C12H8CuN5S2 (P-1) was studied in r2SCAN+rVV10, where its C45 equals -1.1 GPa, its C46 equals -0.1 GPa and its C56 equals 1.8 GPa. monoclinic K2MnF5·H2O (P2_1/m, No. 11) was studied in r2SCAN+U and HSE06, where its ion-clamped dielectric constant equals 2.07, its ionic permittivity equals 3.81, its refractive index equals 1.44, its Δn equals 0.009, its reflectance in the transparent region below the gap equals 0.033 and its electronic polarizability equals 9.23 Å³ per formula unit. As measured, K2MnF5·H2O (P21/m) has a refractive index of 1.412 (single crystal, at 486 nm, least principal value). Within HSE06 hybrid DFT, orthorhombic GST-124 (Pbam, No. 55) is found to have a computed VBM–CBM gap of 0.35 eV. tetragonal MnHfN2 (I4_1/amd, No. 141) was studied in r2SCAN meta-GGA, where its magnetisation μ_0M equals 1.16 T and its Fermi-level spin polarization equals -6 %. CdGa2I2Br2 (C2/m) was studied in r2SCAN+rVV10, where its average electron effective mass equals 0.74 m_e. Within r2SCAN+U, triclinic Tl2SrUBr8 (P-1, No. 2) is found to have an effective density of states at the valence band edge at 300 K of 4.7e+20 cm^-3, a splitting between the top valence band and the next same-spin band of 0.00 eV and an energy distance to the opposite-spin VBM of 0.00 eV. orthorhombic Ta3Al5 (Cmmm, No. 65) was studied in r2SCAN meta-GGA, where its mean Bader charge on tantalum atoms equals -0.58 e and its mean Bader charge on aluminum atoms equals 0.35 e. Within GGA-PBEsol, trigonal Zn3Al3Si2TaO14 (P321, No. 150) is found to have an E_f of -2.48 eV/atom. Within r2SCAN meta-GGA, hexagonal Mg6PtAu2 (P-62m, No. 189) is found to have a bulk modulus of 74 GPa. Within r2SCAN meta-GGA, tetragonal CoRuP (P4/nmm, No. 129) is found to have a reflectance (λ = 450 nm) of 52 %, a reflectance (λ = 550 nm) of 58 %, a reflectance (λ = 633 nm) of 59 % and a reflectance (λ = 650 nm) of 59 %. Within r2SCAN meta-GGA, tetragonal Sr3Cu2Fe2O5S2 (I4/mmm, No. 139) (+1% (001) biaxial strain) is found to have a cell volume per atom of 14.6 Å3/atom. Within GGA-PBEsol, YLuAgO2 (I4mm) is found to have a C33 of 129.4 GPa, a C44 of 21.31 GPa, a Voigt-Reuss-Hill Poisson ratio ν_VRH of 0.310, a longitudinal wave speed c_L in a polycrystal of 4.198 km s⁻¹, a transverse wave speed c_T in a polycrystalline solid of 2.201 km s⁻¹ and an elastic Debye temperature θ_D of 284.4 K.